DFT results

| crystal | space group | method | remark | magnetic moment per formula unit [μB] |
|---|---|---|---|---|
| Mn₂STe | I4̄2d | r2SCAN+rVV10 | not the ground state | 10.0 |
| Si4As2O11 | P3m1 | r2SCAN+rVV10 | - | 0.00 |
| FeCuBaYO₅ | P4mm | TM | not the ground state | 4.71 |
| Li₁₄Si₃O₁₃ | C2/c | r²SCAN | - | 0.00 |
| PtBaGe | P2₁3 | r2SCAN+rVV10 | - | 0.00 |
| Ni₅Ag | Cmmm | HSE | doubtful: the cell isn't fully relaxed; another spin order may be lower | 5.01 |
| calcite-type TiBO3 | R-3c | GGA-PBE | - | 1.0 |
| K2MnCoF6 | P4/mmm | r²SCAN | not the ground state | 7.81 |